First-principles data

Crystal, Space group, Method, E_form [eV per atom]
SrCo2Rh3, P6/mmm, r2SCAN, -0.03